| compound | symmetry | system | functional | γel [mJ/(mol K²)] | measured |
|---|---|---|---|---|---|
| Cr2MoRu | R-3m, #166 | - | PBEsol+DMFT | 20.476 | - |
| TiS2 (titanium disulphide) | P63/mmc, #194 | - | PBEsol+DMFT | 0.780 | TiS2 (P-3m1): Sommerfeld coefficient = 0.81 mJ/(mol K²) (powder, low-temperature heat capacity) |
| Mg2Ni2Al | Immm, #71 | +6.75% shear strain between [001] and [100] | PBEsol+DMFT | 6.085 | - |
| Ni4Sn3Sb | Pmm2 | - | PBEsol+DMFT | 11.296 | - |
| La2Co2I | P-6m2, #187 | - | PBEsol+DMFT | 17.110 | - |
| SrNiGeN | P4/nmm, #129 | - | PBEsol+DMFT | 4.024 | - |
| Co3Sn2Ge2 | Immm, #71 | - | PBEsol+DMFT | 21.322 | - |
| YPd2As2 | P-3m1, #164 | on the lattice of YCu2As2 | PBEsol+DMFT | 6.610 | - |
| Nb3WO8 | Pm-3m, #221 | - | PBEsol+DMFT | 107.64 | - |
| NiVO4 | P2/c, #13 | - | PBEsol+DMFT | 31.740 | - |
| VS | Cm | - | PBEsol+DMFT | 2.638 | - |
| NiSbSn | R-3m, #166 | - | PBEsol+DMFT | 3.990 | - |
| Hf8CoPd3 | P4/mmm | - | PBEsol+DMFT | 30.83 | - |
| ZrNbCoSi2 | I-4m2 | - | PBEsol+DMFT | 31.845 | - |
| RuRh | Pmmn, #59 | on the lattice of RuPt | PBEsol+DMFT | 6.832 | - |
| MgZrRhIn | F-43m, #216 | - | PBEsol+DMFT | 6.824 | - |
| PtNiSi | P42/mmc, #131 | - | PBEsol+DMFT | 3.123 | - |
| MgTiAu4 | Cmmm, #65 | - | PBEsol+DMFT | 6.630 | - |
| Fe2Sb3 | R-3c | - | PBEsol+DMFT | 17.615 | - |
| TiIn | P4/mmm, #123 | - | PBEsol+DMFT | 5.788 | - |
| Cr3Co | Cmcm, #63 | (001) slab, 4.0 Å film | PBEsol+DMFT | 31.504 | - |
| YRu4Si6 | I-42m | -4.5% uniaxial strain along [110] | PBEsol+DMFT | 15.39 | - |
| YNi4Sn6 | I-42m, #121 | - | PBEsol+DMFT | 15.55 | - |
| Ti2MnIr2PdAl2 | P-4m2, #115 | +0.8% biaxial strain in the (001) plane | PBEsol+DMFT | 8.064 | - |